DFT results

According to HISS, Pd₂YZn (space group Fm-3m) has a N(E) within ~0.2 eV of EF of 0.458 states/eV per atom and an average band velocity magnitude at EF of 8.208 10⁵ m/s. At the AM05 level, NbRhCo4 (space group F-43m) (spins parallel) shows a N(E) within ~0.2 eV of EF of 1.661 states/eV per atom, a spin polarization near the Fermi level of -59.00 % and a largest local spin magnetic moment μ_spin of 1.281 μ_B. According to HSE06 hybrid DFT, BiIn₄Sb₂Se (space group I-42m) (+1% biaxial strain in the (100) plane) has a N(E) within ~0.2 eV of EF of 0.232 states/eV per atom, a strain-induced change in total energy of 0.948 meV/atom and a mean in-plane normal stress in the tension-positive convention of 0.426 GPa. At the r²SCAN+rVV10 level, Al₃CuNb₂(10-10) surface (space group P6₃/mmc) (8.8 Å film) shows a N(E) within ~0.2 eV of EF of 0.564 states/eV per atom. According to r²SCAN+D4+SOC, In₃Se₄ (space group R-3m) has a N(E) within ~0.2 eV of EF of 0.154 states/eV per atom. According to DFT-LDA, CuPt (space group P4/mmm) (on the lattice of PtPd) has a N(E) within ~0.2 eV of EF of 1.024 states/eV per atom and an average band velocity magnitude at EF of 3.686 10⁵ m/s. According to N12, AlCTi₃ (space group Pm-3m) has a N(E) within ~0.2 eV of EF of 0.576 states/eV per atom. According to mBEEF, C₃V₂W (space group Amm2) has a N(E) within ~0.2 eV of EF of 0.449 states/eV per atom, a spin polarization near the Fermi level of -25.20 % and a largest local spin magnetic moment μ_spin of 0.721 μ_B. At the MS0 level, Mg₅Zn (space group R32) shows a N(E) within ~0.2 eV of EF of 0.293 states/eV per atom. At the r2SCAN meta-GGA level, GaPt₂Sc₃ (space group Immm) (-0.5% biaxial strain in the (010) plane) shows a N(E) within ~0.2 eV of EF of 0.496 states/eV per atom, a strain-induced change in total energy of 0.597 meV/atom and a mean in-plane normal stress in the tension-positive convention of -0.798 GPa. At the r²SCAN+SOC level, InPdTiZr(110) surface (space group P4mm) (10.6 Å film) shows a N(E) within ~0.2 eV of EF of 0.883 states/eV per atom. At the DFT (PBEsol) level, C15 Co₂Hf (space group Fd-3m) shows a N(E) within ~0.2 eV of EF of 1.338 states/eV per atom, a spin polarization near the Fermi level of 0.95 %, a shear modulus (VRH average) of 104.4 GPa, a Young's modulus (Voigt–Reuss–Hill average) of 265.2 GPa, a C11 of 306.7 GPa and a C12 of 135.1 GPa. Experiment gives it a C11 of 256 GPa. At the r2SCAN meta-GGA level, CdHg₂Mn₂O₅ (space group R3m) (on the lattice of CdHg2Zn2O5) shows a N(E) within ~0.2 eV of EF of 0.182 states/eV per atom, a spin polarization near the Fermi level of 56.91 % and a largest local spin magnetic moment μ_spin of 3.962 μ_B. At the MS1 level, Co₄HgSc₃ (space group R-3m) (on the lattice of Sc3Co4Zn) shows a N(E) within ~0.2 eV of EF of 0.495 states/eV per atom. According to HSE06 hybrid DFT, Nb₂Ni₅Ta₂ (space group Immm) (on the lattice of Ta2Nb2Ir5) has a N(E) within ~0.2 eV of EF of 0.662 states/eV per atom. At the r²SCAN+D3(BJ) level, LaNSi₂Ti₂ (space group I4/mmm) shows a N(E) within ~0.2 eV of EF of 0.884 states/eV per atom. According to HSE06 hybrid DFT, GdPd2Ga3 (space group P6/mmm) (on the lattice of GdPd2Al3) has a N(E) within ~0.2 eV of EF of 0.337 states/eV per atom, a spin polarization near the Fermi level of -4.50 % and a largest local spin magnetic moment μ_spin of 7.133 μ_B. According to LDA (VWN), AlAsGaN (space group P3m1) (at 9 GPa) has a N(E) within ~0.2 eV of EF of 0.131 states/eV per atom. According to r²SCAN+SOC, Au₂Ni (space group I4/mmm) (remark: doubtful: the average over energy may be far from the value at the Fermi level itself, and can even change the other way) has a N(E) within ~0.2 eV of EF of 0.802 states/eV per atom. According to vdW-DF3-opt1, Au₂MgSnZn (space group P3m1) (on the lattice of MgAu2ZnAl) has a N(E) within ~0.2 eV of EF of 0.187 states/eV per atom. At the r²SCAN+rVV10 level, HgGa4P4Te (space group R3m) (-3.6% biaxial strain in the (0001) plane, other dimensions held) shows a N(E) within ~0.2 eV of EF of 0.115 states/eV per atom, a strain-induced change in total energy of 34.91 meV/atom and a mean in-plane normal stress in the tension-positive convention of -7.419 GPa. At the HSE06 hybrid DFT level, AgMnZn (space group P4/nmm) shows a N(E) within ~0.2 eV of EF of 0.337 states/eV per atom. At the AM05 level, GaPd (space group Pm-3m) shows a N(E) within ~0.2 eV of EF of 0.329 states/eV per atom and an average band velocity magnitude at EF of 8.892 10⁵ m/s. According to DFT (PBEsol), Mn3Co4 (space group I4/mmm) has a N(E) within ~0.2 eV of EF of 1.178 states/eV per atom, a spin polarization near the Fermi level of 29.53 % and a largest local spin magnetic moment μ_spin of 2.731 μ_B.